First-principles data

Within r2SCAN+rVV10, La2RhSe6Zn (No. 1) is found to have a unit cell volume of 1892 Å³ and a number of formula units Z of 8. MoNbSe4 (No. 51) was studied in PBE+D3(BJ), where its conventional cell volume equals 243.3 Å³ and its number of atoms in the cell equals 12. HfNO2Sc (No. 24) was studied in GGA-PBEsol, where its unit cell volume equals 240.7 Å³ and its number of atoms in the cell equals 20. Cu8Hg (No. 139) was studied in r2SCAN+SOC, where its unit-cell volume equals 224.2 Å³ and its number of atoms in the cell equals 18. Within GGA-PBEsol, L12 AuPd3 is found to have a cell volume of 60.47 Å³ and a number of formula units Z of 1. ZnO (I4/m) was studied in PET-OMat-S (machine-learned potential), where its conventional cell volume equals 235.3 Å³ and its number of formula units Z equals 8. Within GGA-PBEsol, GeLaLiSe4 (No. 4) is found to have a unit cell volume (14 atoms) of 381.9 Å³ and a volume per atom of 27.28 Å³. Within HSE12s, rhombohedral lead(II) zirconate (No. 160) is found to have a volume of the unit cell (hexagonal axes, 15 atoms) of 217.5 Å³. Within MACE-MPA-0+D3(BJ) (machine-learned potential), In2SSe (No. 8) is found to have a unit cell volume of 456.9 Å³ and a number of formula units Z of 4. CoPtI6 (R-3) was studied in r2SCAN+U+rVV10, where its volume of the unit cell (hexagonal axes) equals 763.4 Å³ and its number of formula units Z equals 3. BrH3S (No. 160) was studied in PET-OMAD-S+D3(BJ) (machine-learned potential), where its unit-cell volume (hexagonal axes) equals 215.4 Å³ and its number of atoms in the cell equals 15. Within PBEsol, at 300 K with vibrations, on the crystal relaxed again in that, zincblende zinc monosulfide (No. 216) is found to have a unit-cell volume (8 atoms) of 155.0 Å³.